monoclinic Na3NpHf2N6 (space group C2/m) by r2SCAN with spin–orbit coupling -> magnitude of the valence-band spin splitting 0.00 meV, spin-splitting coefficient αVB 0.00 eV Å, conduction-electron spin splitting 0.00 meV, conduction band spin splitting parameter αc 0.00 eV Å
trigonal LiTlTiF6 (space group P312) by r2SCAN with spin–orbit coupling -> magnitude of the valence-band spin splitting 0.00 meV, conduction-electron spin splitting 20 meV
cubic MgSO4 (space group F-43m) by r2SCAN with spin–orbit coupling -> magnitude of the valence-band spin splitting 0.00 meV, conduction-electron spin splitting 0.00 meV
C9H9Cl2NO (space group P-1) by r2SCAN with spin–orbit coupling -> magnitude of the valence-band spin splitting 0.00 meV, spin-splitting coefficient αVB 0.00 eV Å, conduction-electron spin splitting 0.00 meV, conduction band spin splitting parameter αc 0.00 eV Å
monoclinic Bi2AlTe2BrCl4 (space group C2/c) by r2SCAN with spin–orbit coupling -> magnitude of the valence-band spin splitting 0.00 meV, spin-splitting coefficient αVB 0.00 eV Å, conduction-electron spin splitting 0.00 meV, conduction band spin splitting parameter αc 0.00 eV Å
monoclinic BaSnO3 (space group C2/c) by r2SCAN with spin–orbit coupling -> magnitude of the valence-band spin splitting 0.00 meV, spin-splitting coefficient αVB 0.00 eV Å, conduction-electron spin splitting 0.00 meV, conduction band spin splitting parameter αc 0.00 eV Å
monoclinic CsNI (space group C2/m) by r2SCAN with spin–orbit coupling -> magnitude of the valence-band spin splitting 0.00 meV, spin-splitting coefficient αVB 0.00 eV Å, conduction-electron spin splitting 0.00 meV, conduction band spin splitting parameter αc 0.00 eV Å
trigonal Na3LaP2 (space group P-3m1) by r2SCAN with spin–orbit coupling -> magnitude of the valence-band spin splitting 0.00 meV, spin-splitting coefficient αVB 0.00 eV Å, conduction-electron spin splitting 0.00 meV, conduction band spin splitting parameter αc 0.00 eV Å
monoclinic C6H15NO8 (space group P21) by r2SCAN with spin–orbit coupling -> magnitude of the valence-band spin splitting 1 meV, conduction-electron spin splitting 0.00 meV
triclinic Cs4B9Se9 (space group P-1) by r2SCAN with spin–orbit coupling -> magnitude of the valence-band spin splitting 0.00 meV, spin-splitting coefficient αVB 0.00 eV Å, conduction-electron spin splitting 0.00 meV, conduction band spin splitting parameter αc 0.00 eV Å
SrHg2O2Cl2 (space group P21/c) by r2SCAN with spin–orbit coupling -> magnitude of the valence-band spin splitting 0.00 meV, spin-splitting coefficient αVB 0.00 eV Å, conduction-electron spin splitting 0.00 meV, conduction band spin splitting parameter αc 0.00 eV Å
guanine (C5H5N5O) by r2SCAN with spin–orbit coupling -> magnitude of the valence-band spin splitting 0.00 meV, spin-splitting coefficient αVB 0.00 eV Å, conduction-electron spin splitting 0.00 meV, conduction band spin splitting parameter αc 0.00 eV Å
triclinic VSbO2F6 (space group P-1) by r2SCAN with spin–orbit coupling -> magnitude of the valence-band spin splitting 0.00 meV, spin-splitting coefficient αVB 0.00 eV Å, conduction-electron spin splitting 0.00 meV, conduction band spin splitting parameter αc 0.00 eV Å
monoclinic Sr5As2P6 (space group C2/m) by r2SCAN with spin–orbit coupling -> magnitude of the valence-band spin splitting 0.00 meV, spin-splitting coefficient αVB 0.00 eV Å, conduction-electron spin splitting 0.00 meV, conduction band spin splitting parameter αc 0.00 eV Å
triclinic RbCoCr2O8 (space group P-1) by r2SCAN with spin–orbit coupling -> magnitude of the valence-band spin splitting 0.00 meV, spin-splitting coefficient αVB 0.00 eV Å, conduction-electron spin splitting 0.00 meV, conduction band spin splitting parameter αc 0.00 eV Å
rhombohedral Sr3Sc4O9 (space group R3) by r2SCAN with spin–orbit coupling -> magnitude of the valence-band spin splitting 0.00 meV, conduction-electron spin splitting 0.00 meV
trigonal KCdSbBr6 (space group P312) by r2SCAN with spin–orbit coupling -> magnitude of the valence-band spin splitting 15 meV, conduction-electron spin splitting 350 meV
rhombohedral Cs4CaBr6 (space group R-3c) by r2SCAN with spin–orbit coupling -> magnitude of the valence-band spin splitting 0.00 meV, spin-splitting coefficient αVB 0.00 eV Å, conduction-electron spin splitting 0.00 meV, conduction band spin splitting parameter αc 0.00 eV Å
trigonal CaYInBr6 (space group P-31c) by r2SCAN with spin–orbit coupling -> magnitude of the valence-band spin splitting 0.00 meV, spin-splitting coefficient αVB 0.00 eV Å, conduction-electron spin splitting 0.00 meV, conduction band spin splitting parameter αc 0.00 eV Å
orthorhombic GeSe (space group Pmmn) by r2SCAN with spin–orbit coupling -> magnitude of the valence-band spin splitting 0.00 meV, spin-splitting coefficient αVB 0.00 eV Å, conduction-electron spin splitting 0.00 meV, conduction band spin splitting parameter αc 0.00 eV Å
orthorhombic Cs2PbBr3F (space group Immm) by r2SCAN with spin–orbit coupling -> magnitude of the valence-band spin splitting 0.00 meV, spin-splitting coefficient αVB 0.00 eV Å, conduction-electron spin splitting 0.00 meV, conduction band spin splitting parameter αc 0.00 eV Å
orthorhombic BaCdF4 (space group Cmc21) by r2SCAN with spin–orbit coupling -> magnitude of the valence-band spin splitting 0.00 meV, conduction-electron spin splitting 0.00 meV
tetragonal CsSi (space group I41/acd) by r2SCAN with spin–orbit coupling -> magnitude of the valence-band spin splitting 0.00 meV, spin-splitting coefficient αVB 0.00 eV Å, conduction-electron spin splitting 0.00 meV, conduction band spin splitting parameter αc 0.00 eV Å
monoclinic PdAs2F8 (space group C2/m) by r2SCAN with spin–orbit coupling -> magnitude of the valence-band spin splitting 0.00 meV, spin-splitting coefficient αVB 0.00 eV Å, conduction-electron spin splitting 0.00 meV, conduction band spin splitting parameter αc 0.00 eV Å